Computed values

When P substituting for Te in Zr6RuTe2 (space group P31m) (1 in 6) is calculated with r²SCAN, the substitution energy is -0.91 eV. We ran r²SCAN on monoclinic TlTmS2O8 (space group C2/m, no. 12) (remark: 4f levels left out) and found that its E_above_hull is 0.0 meV/atom, its calculated density is 4.69 g cm⁻³ and its spin-orbit-corrected formation energy per atom is -2.058 eV/atom. We ran r2SCAN with HSE06 band edges on F(O) in cubic In6PtGe2O9 (space group Fm-3m, no. 225) (4b site (0.5, 0.5, 0.5), under growth conditions most favorable to the defect) and found that its midgap formation energy is -0.71 eV. When monoclinic RbCeBr5 (rubidium cerium bromide) (space group C2/c, no. 15) is calculated with r²SCAN, the r²SCAN bandgap excluding SOC is 1.25 eV. When FrCuUS3 (space group Cmcm) is calculated with r2SCAN+rVV10, the Cu 3d orbital occupancy per atom is 9.7, the centre of gravity of the occupied Cu 3d states with respect to the Fermi energy is -2.89 eV, the U 6d orbital occupancy per atom is 2.5, the U 5f orbital occupancy per atom is 2.9, the centre of gravity of the occupied U 5f states with respect to the Fermi energy is -1.23 eV and the S 3p orbital occupancy per atom is 4.7. We ran GGA-PBEsol on monoclinic Mg2Ca2Sr2SbAsP2 (space group Cm, no. 8) and found that its bulk elastic modulus is 45 GPa. We ran r2SCAN+rVV10 on orthorhombic Sr2GaAlSe5 (strontium gallium aluminum selenide) (space group Cmc21, no. 36) (T/K = 300) and found that its median mean free path of heat-carrying phonons is 8.6 nm, its median group velocity of heat-carrying phonons is 1.8 km/s and its median τ of heat-carrying phonons is 5.0 ps. We ran r²SCAN on hexagonal KSrCO3F (space group P-6m2, no. 187) and found that its first-neighbor distance r(C–O) is 1.29 Å, its first-neighbor distance r(Sr–F) is 2.36 Å and its first-neighbor distance r(K–O) is 2.93 Å. When Er2(C2O4)(HPO3)2·4H2O (space group P-1) is calculated with HSE (remark: 4f levels left out), the computed Eg is 5.62 eV. When Mn4GaSe8 (space group F-43m) is calculated with r2SCAN+rVV10, the shear modulus of elasticity is 26 GPa and the elastic modulus (E) is 67 GPa. When cubic CoPdAs (cobalt palladium arsenide) (space group F-43m, no. 216) is calculated with PET-OMat-S (machine-learned potential), the Voigt–Reuss–Hill shear modulus is 26.47 GPa, the Hill-averaged Young's modulus is 74.58 GPa, the ΔE relative to P4/nmm is 201.4 meV/atom and the Poisson's ratio (Hill) is 0.409. We ran HSE on tetragonal BeCdSn2As4 (beryllium cadmium tin arsenide) (space group I-42m, no. 121) and found that its computed Eg is 0.67 eV. When hexagonal TiCsAt3 (space group P63/mmc, no. 194) is calculated with HSE, the computed Eg is 2.26 eV. We ran derived from the RPA on formation and cohesion (on r2SCAN's orbitals) on orthorhombic HfCoAs (hafnium cobalt arsenide) (space group Pnma, no. 62) and found that its mass-specific heat of formation −ΔHf/m from the RPA is 0.755 kJ/g. When orthorhombic Hf-Ni-Zn compound HfNiZn2 (space group Cmcm, no. 63) is calculated with r²SCAN, the DOS at EF with SOC is 0.52 per eV per atom and the E_coh (SOC) is 3.71 eV/atom. When Ca2GeS4 (space group Pnma) is calculated with r2SCAN+rVV10 and r2SCAN, the wavenumber of the most intense Raman band is 372 cm-1, the percentage share of the strongest Raman line in the spectrum's area is 33, the differential Raman cross section per unit volume of the strongest line is 440 ×10⁻⁹ per cm per sr, the sum of the scattering efficiencies of all Raman lines is 1300 ×10⁻⁹ per cm per sr and the average electronic dielectric constant is 4.33. We ran r2SCAN shifted to the HSE06 gap on BaSi2B2O8 (space group Pnma) and found that its photon energy at which the direct absorption coefficient reaches 1 μm⁻¹ is 8.42 eV, its computed E_onset − Eg is 0.90 eV, its photon energy at which the direct absorption coefficient reaches 10 μm⁻¹ is 8.80 eV, its direct optical absorption coefficient α at λ = 589 nm is 0.00 per μm and its maximum theoretical PV efficiency for a 0.5-micrometer-thick absorber (direct absorption only) is 0.0 %. When Na2Ti3Cl8 (space group C2/m) is calculated with r2SCAN+U, the E_above_hull is 3 meV/atom and the calculated density is 2.47 g cm⁻³. When monoclinic Sn2CdO2IBr (space group Cm, no. 8) is calculated with r2SCAN+rVV10, the conduction-band effective mass at 9° from the a axis is 0.24 mₑ, the effective electron mass in the b direction is 0.39 mₑ and the conduction-band effective mass at 9° from the normal to the (001) plane is 1.5 mₑ. When rhombohedral PbGe3Br8 (space group R-3m, no. 166) is calculated with r2SCAN+rVV10, the Pb 6s orbital occupancy per atom is 2.0, the barycentre of the filled part of the Pb 6s band referenced to the valence band edge Ev is -6.56 eV, the Pb 6p orbital occupancy per atom is 1.4, the Ge 4s orbital occupancy per atom is 2.0, the barycentre of the filled part of the Ge 4s band referenced to the valence band edge Ev is -6.06 eV and the Ge 4p orbital occupancy per atom is 1.6. We ran r²SCAN on tetragonal Ca-Zr-Ir-Ga compound Ca2ZrIr4Ga3 (space group P-4m2, no. 115) and found that its Zr 4d orbital occupancy per atom is 2.9, its centre of gravity of the occupied Zr 4d states with respect to the Fermi energy is -2.80 eV, its Ir 5d orbital occupancy per atom is 8.2, its centre of gravity of the occupied Ir 5d states with respect to the Fermi energy is -2.45 eV, its Ga 4s orbital occupancy per atom is 1.3 and its centre of gravity of the occupied Ga 4s states with respect to the Fermi energy is -6.93 eV. We ran HSE on Bi(i) in rhombohedral Bi2Te3 (space group R-3m, no. 166) and found that its (3+/+) thermodynamic transition level above the valence band edge is 0.77 eV and its (3+/+) thermodynamic transition level below the conduction band edge is 0.10 eV. When trigonal HfTi2S6 (hafnium titanium sulfide) (space group P-31m, no. 162) is calculated with r2SCAN+rVV10, the mean atomic volume is 20.3 A^3/atom. We ran HSE on Rb vacancy in RbSb2Po4 (space group P-1) and found that its (0/−) thermodynamic transition level above the valence band edge is 0.00 eV and its (0/−) thermodynamic transition level below the conduction band edge is 0.51 eV.